DFT results

* Mg<sub>3</sub>Ga (I4/mmm): LDA heat of formation -0.1 eV per atom
* Rb<sub>2</sub>ReO<sub>4</sub> (C2/m): r2SCAN heat of formation -1.9 eV per atom
* MgSn<sub>2</sub>As<sub>2</sub> (Cmc2<sub>1</sub>): r2SCAN (remark: doubtful: it includes the strain energy of another functional's geometry) heat of formation -0.1 eV per atom
* C<sub>22</sub>H<sub>24</sub>N<sub>2</sub>NiO<sub>8</sub> (P-1): r2SCAN+rVV10 heat of formation -0.4 eV per atom
* SrAg<sub>2</sub>Br<sub>4</sub> (C2/m): r2SCAN+rVV10 heat of formation -1.2 eV per atom
* Nb<sub>3</sub>SBr<sub>6</sub>Cl (P3m1): r2SCAN+rVV10 heat of formation -1.3 eV per atom
* Nd<sub>2</sub>Ni<sub>12</sub>As<sub>7</sub> (P-6): r2SCAN heat of formation -0.5 eV per atom
* alpha-BeBr<sub>2</sub>: revPBE (remark: it relaxed far from the starting structure) heat of formation -1.1 eV per atom [experiment: formation enthalpy -353.5 kJ/mol (298.15 K)]